Computed values

Compound	Space group	Case	Theory	Surface ionization potential [eV]
jadeite (NaAlSi2O6)	C2/c	(11-1) surface, ending in NaO over SiO, from the bulk band edges	r²SCAN	7.6
(110) M-yttrium niobate surface	-	top layer YO, then O, from the bulk band edges	HSE	6.3
(001) InAg5F8 surface	C2/m, No. 12	top layer half a layer of Ag, then F, from the bulk band edges	r²SCAN	6.5
(130) CuLuBaS3 surface	Cmcm, No. 63	-	r²SCAN	4.0
Cu2MoO4	Fddd	(111) surface, ending in half a plane of Cu over CuO3, from the bulk band edges	HSE	6.0
(-111) C12H12BN8Tl surface	P-1, No. 2	top layer N (out of C2N2H), then H (out of C2H), CH (out of CH2), C, H, H (out of CH2), 2 H, 2 C (out of C2H), C2NH (out of C2N2H) and N, from the bulk band edges	r²SCAN+rVV10	6.5
(010) Cu2Na2Si4O11 surface	P-1, No. 2	top layer Na, then O and Si, from the bulk band edges	r²SCAN	5.1
(10-1) AlSiO4H phase Egg surface	-	top layer O, then H, from the bulk band edges	r²SCAN	8.0